Computed values

Formula, Symmetry, Method, Calculated band gap [eV]
orthorhombic ZrIrCo, #74, r2SCAN, 0.0